tetragonal barium zinc fluoride (space group I41/a, no. 88) by DFT (r2SCAN) => principal component of the electric field gradient at the barium site -4.63 ×10²¹ V/m², EFG asymmetry (Ba) 0.00, magnitude of the Ba quadrupole coupling constant 26.4 MHz, max. NQR freq. (Ba) 13.2 MHz, principal component of the electric field gradient at the zinc site 2.36 ×10²¹ V/m², EFG asymmetry (Zn) 0.00